Calculated properties

monoclinic Bi2SbS4Cl (C2/m, monoclinic)
functional: HSE06 hybrid DFT
theoretical minimum direct energy gap: 1.01 eV
theoretical band gap with SOC: 0.13 eV
theoretical E_g^dir (with SOC): 0.64 eV

trigonal Mg4CdS5 (P3m1, trigonal)
functional: r2SCAN meta-GGA
maximum phonon frequency: 423 cm⁻¹
maximum longitudinal phonon frequency at the Gamma point: 423 cm⁻¹
average phonon frequency: 232 cm⁻¹
Debye temperature Θ_D based on the mean phonon frequency ⟨ω⟩: 445 K
largest phonon DOS gap: 0 cm⁻¹
zero-point vibrational energy: 43.1 meV atom⁻¹

tetragonal Sc2VNi9 (P4/mmm, tetragonal)
functional: r2SCAN meta-GGA
nearest-neighbour Ni–Ni distance: 2.45 Å
minimum V–Ni interatomic distance: 2.45 Å
minimum Sc–Ni interatomic distance: 2.56 Å

CuZn(110)–1L WSi2N4 interface
functional: r²SCAN+rVV10
unrelaxed work of separation W_sep: 0.348 J/m²
interlayer spacing at the contact: 3.42 Å
work function Φ of the contact: 4.859 eV
vacuum level (VL) shift due to the added sheet: -0.528 eV

monoclinic SrGa2O4 (P21, monoclinic)
functional: r2SCAN meta-GGA
elastic stiffness C44: 44.1 GPa
elastic stiffness C55: 49.0 GPa
elastic stiffness C66: 34.9 GPa
elastic stiffness C15: 7.9 GPa
elastic stiffness C25: -3.3 GPa
elastic stiffness C35: 1.7 GPa

rhombohedral Y4AsTe3 (R-3m, rhombohedral)
functional: r²SCAN+rVV10
heat of formation: -1.65 eV/atom

hexagonal Ti3Ru3GeSi2 (P-62m, hexagonal)
functional: r2SCAN meta-GGA
heat of formation: -0.79 eV/atom

cubic spinel Ge3N4, uniaxially strained by +2% along [001]
functional: HSE06 hybrid DFT
wavenumber of the lowest-lying optical phonon at the Brillouin zone centre (negative if imaginary): 149.6 cm⁻¹